Calculated properties

Cr6RuIr5 intermetallic in Immm by DFT (r2SCAN) -> Cr–Ir nearest-neighbor distance 2.65 Å, Cr–Ru nearest-neighbor distance 2.66 Å
Y2Zn6Sn3 in P-62m by DFT (r2SCAN) -> nearest-neighbour Zn–Zn distance 2.49 Å, Zn–Sn nearest-neighbor distance 2.65 Å, Y–Sn nearest-neighbor distance 3.20 Å
scandium zirconium vanadium antimonide (ScZrV2Sb2) in I4mm by DFT (r2SCAN) -> V–Sb nearest-neighbor distance 2.80 Å, Zr–Sb nearest-neighbor distance 2.90 Å, Sc–Sb nearest-neighbor distance 2.91 Å
copper nickel chromium oxide (CuNiCrO4) in Imma by r2SCAN+U -> Cu–O nearest-neighbor distance 1.91 Å, Cr–O nearest-neighbor distance 1.93 Å, Ni–O nearest-neighbor distance 1.97 Å
C12H24B2F8Na5NdO21 in R32 by r2SCAN+rVV10 -> H–O nearest-neighbor distance 0.96 Å, H–C nearest-neighbor distance 1.10 Å, C–O nearest-neighbor distance 1.24 Å, B–F nearest-neighbor distance 1.39 Å, Na–O nearest-neighbor distance 2.28 Å, Nd–O nearest-neighbor distance 2.42 Å
francium actinium oxide (FrAcO2) in P63/mmc by DFT (r2SCAN) -> Ac–O nearest-neighbor distance 2.57 Å, Fr–O nearest-neighbor distance 3.25 Å
monoclinic MnGa2S4 by DFT (r2SCAN) -> Ga–S nearest-neighbor distance 2.20 Å, Mn–S nearest-neighbor distance 2.51 Å
O7 S2 Zn1 in P-1 by DFT (r2SCAN) -> S–O nearest-neighbor distance 1.44 Å, Zn–O nearest-neighbor distance 2.06 Å
ZrZn4 in Imma by DFT (r2SCAN) -> nearest-neighbour Zn–Zn distance 2.48 Å, Zr–Zn nearest-neighbor distance 2.83 Å
La6MgZn5 intermetallic in Immm by DFT (r2SCAN) -> La–Zn nearest-neighbor distance 3.20 Å, La–Mg nearest-neighbor distance 3.35 Å
Mn2Ga9 intermetallic in P21/c by DFT (r2SCAN) -> Mn–Ga nearest-neighbor distance 2.49 Å
Pt2AuZn8 intermetallic in Immm by DFT (r2SCAN) -> Pt–Zn nearest-neighbor distance 2.59 Å, Au–Zn nearest-neighbor distance 2.67 Å
zirconium titanium nitride (ZrTiN2) in P4/mmm by DFT (r2SCAN) -> Ti–N nearest-neighbor distance 2.21 Å, Zr–N nearest-neighbor distance 2.21 Å
Ge1 Na2 S3 in P21/c by DFT (r2SCAN) -> Ge–S nearest-neighbor distance 2.17 Å, Na–S nearest-neighbor distance 2.80 Å
Mn2Ir intermetallic in Pnma by DFT (r2SCAN) -> Mn–Ir nearest-neighbor distance 2.60 Å, nearest-neighbour Mn–Mn distance 2.65 Å
B1 N3 Ti6 in P21/m by DFT (r2SCAN) -> Ti–N nearest-neighbor distance 2.02 Å, Ti–B nearest-neighbor distance 2.25 Å